Computed values

LuHOSe(100) slab in P21/m, slab thickness = 10.1 Å by optPBE-vdW -> surface electron affinity 3.01 eV
sodium lithium tungsten fluoride (NaLiWF6) in C2/c by r²SCAN+U -> hole mass (along a) 9.2 m_e, hole mass (along b) 30 m_e
Pb3SeS2 in I4/mmm by DFT-r2SCAN -> bulk modulus 54 GPa
Sb4Te3Se3 in R3m by r²SCAN+rVV10 -> energy of formation -0.21 eV/atom
FeAgOSe in P4/nmm by DFT-r2SCAN -> net moment 0.00 μB/atom
rhodium copper boride (Rh4Cu2B3) in Amm2 by DFT-r2SCAN -> calculated band gap 0.00 eV
La-Pd-Cu-Ga compound LaPd2CuGa2 in Cmmm by DFT-r2SCAN -> mean Bader charge (La) 1.55 e, mean Bader charge (Pd) -0.77 e, mean Bader charge (Cu) -0.26 e, mean Bader charge (Ga) 0.13 e
TiVMoPt in F-43m by DFT-r2SCAN -> elastic constant (C11) 327 GPa, elastic constant (C12) 146 GPa, elastic constant (C44) 83.3 GPa
Ni8Ge2Sb in C2/m by DFT-r2SCAN -> volume 12.0 Å³/atom
cubic YB6(111)/rhombohedral CaPdF6(01-12) by r²SCAN+rVV10 with HSE06 band edges (remark: this method failed a lab check: a barrier's change between two metals on one substrate) -> electron barrier 0.550 eV, hole barrier 3.88 eV
Pt-In compound Pt2In3 in P-3m1 by DFT-r2SCAN -> lattice constant a 4.562 Å, lattice constant c 5.581 Å; vs experiment: a = 4.53, c = 5.51 Å (D5_13)
magnesium imide in P6/m by r²SCAN shifted to the HSE06 gap -> refractive index at long wavelengths 1.71, electronic permittivity 2.93, refractive index at 589 nm 1.75, birefringence at long wavelengths 0.013, birefringence at 589 nm 0.026, Abbe number 24
TiLiSi2O6 in C2/c by r²SCAN+U -> shear modulus 64.6 GPa, Young's modulus 165 GPa, Poisson ratio 0.28, density 3.21 g/cm³, hydrostatic bulk modulus 120 GPa, universal anisotropy index 0.52
Sc4As3Se in Cmmm by DFT-r2SCAN -> electrons per atom (filled shells, Sc 3d) 1.8, band centre from the Fermi level (filled shells, Sc 3d) -3.18 eV, electrons per atom (filled shells, As 4s) 1.6, band centre from the Fermi level (filled shells, As 4s) -11.35 eV, electrons per atom (filled shells, As 4p) 4.1, band centre from the Fermi level (filled shells, As 4p) -3.23 eV
Ca11Si4O18S in I4/mmm by DFT-HSE06 -> calculated band gap 5.03 eV
La-Cu-In compound LaCu2In2 in C2/m by DFT-r2SCAN -> electrons per atom (filled shells, La 5d) 2.2, band centre from the Fermi level (filled shells, La 5d) -2.25 eV, electrons per atom (filled shells, La 4f) 0.2, band centre from the Fermi level (filled shells, La 4f) -1.65 eV, electrons per atom (filled shells, Cu 3d) 9.7, band centre from the Fermi level (filled shells, Cu 3d) -3.28 eV
GaS in R-3m, +2% biaxial strain in the (10-10) plane by vdW-DF -> mean electron mass 0.21 m_e
InZnHgLiSe2S2(021) slab in P1 by r²SCAN+rVV10 -> surface energy 0.54 J/m2
Mg-Rh-Ga compound MgRh4Ga3 in R-3m by DFT-r2SCAN -> unscreened plasma energy of free electrons 4.71 eV, least unscreened plasma energy over polarisations 4.58 eV, lowest plasmon 19.54 eV, sunlight absorbed by an opaque piece 47 %, daylight through a 10 nm film 26 %, width of hyperbolic range 0.00 eV
FeRhO3 in R-3c, random alloy by r²SCAN+U -> volume 10.4 Å³/atom
rubidium mercury zinc chloride (RbHgZnCl5) in C2/c by r²SCAN+rVV10 -> field gradient Vzz (Rb) 3.09 ×10²¹ V/m², field gradient's asymmetry (Rb) 0.23, quadrupole coupling size (Rb) 9.98 MHz, highest NQR line (Rb) 5.04 MHz, field gradient Vzz (Zn) -1.25 ×10²¹ V/m², field gradient's asymmetry (Zn) 0.73
Sn in place of Ge at the interface of NiGe(001) on Ge(001), 1.03×10¹⁴ per cm² by DFT-HSE06 (remark: the Fermi level reaches a band edge; a coarse k-mesh; an idealized interface; the same calculation in r2SCAN failed its lab check) -> shift of the electron barrier (doped less clean) 0.00 eV
orthorhombic ZnSnN2 in Pna21 by DFT-r2SCAN -> energy of formation -0.09 eV/atom
Sc-Zr compound Sc3Zr in P-6m2, (11-20) facet, slab thickness = 8.1 Å by DFT (LDA) (remark: doubtful: it includes the strain energy of another functional's geometry) -> surface energy 1.52 J/m2
Ca3BN3 in P4/mmm, holes by r²SCAN + spin-orbit coupling (remark: The undoped crystal's own electrons and holes change the coefficient by 10 μV/K or more up to 10¹⁸ per cm³ at 900 K, and the second set's often at heavier doping and lower temperature too. Those values hang on the gap, and on giving electrons and holes the same relaxation time. r2SCAN usually makes a gap too narrow. HSE06 gives these bands a gap of 1.32 eV) -> Seebeck coefficient at 300 K (doping 1e+18 per cm³) 599 μV/K, Seebeck coefficient at 300 K (doping 1e+19 per cm³) 401 μV/K, Seebeck coefficient at 300 K (doping 1e+20 per cm³) 206 μV/K, Seebeck coefficient at 300 K (doping 1e+21 per cm³) 42 μV/K
C8H7Cl2N3S in P-1 by r²SCAN+rVV10 -> hole mass (at 5° from a) 3.0 m_e, hole mass (at 19° from [011]) 4.2 m_e, hole mass (at 8° from [01−1]) 46 m_e
ScMgIn in P3m1 by DFT-r2SCAN -> plasma frequency 3.20 eV, rms Fermi velocity 4.08 ×10⁵ m/s, resistivity times mean free path 20.9 ×10⁻¹⁶ Ω m², lowest plasma frequency 3.18 eV, highest plasma frequency 3.21 eV, resistivity times mean free path along best axis 20.8 ×10⁻¹⁶ Ω m²
magnesium manganese niobium oxide (Mg2MnNbO6) in P1 by r²SCAN+U -> bulk modulus 167 GPa
Sn3ZrTe7S in Pm by DFT (LDA) (remark: doubtful: it includes the strain energy of another functional's geometry) -> energy of mixing from ZrSn3S8 and ZrSn3Te8 in the P2/m structure 8.975 meV/atom
TaCaNO2 in I4/mcm by MACE-MPA-0 (machine-learned potential) -> volume 12.6 Å³/atom
4H SiC(10-10) on P42/mnm CoF2(110) by r²SCAN+rVV10 with HSE06 band edges -> valence offset (film less substrate) 1.57 eV, conduction offset (film less substrate) -0.253 eV
silver zinc indium sulfide (AgZn2InS4) in I-42m, bands: hse06, direction: fastest, kelvin: 300, field: 100, length: 50, mass: 0.18, screening: 0.062 by ensemble Monte Carlo (on r²SCAN's valleys corrected by HSE06, with an input set by hand) (remark: with an input chosen by hand) -> mean velocity of electrons over their first 50 nm at 100 kV/cm 2.13 10⁷ cm/s, electron mobility along the field by Monte Carlo 480 cm²/(V s)